DFT results

elpasolite Cs2F6InK (Fm-3m) / r²SCAN / gap slope with pressure 94.0 meV/GPa / calculated gap slope with log volume -3.52 eV / calculated least direct gap slope with log volume -4.95 eV / hydrostatic bulk modulus 37.4 GPa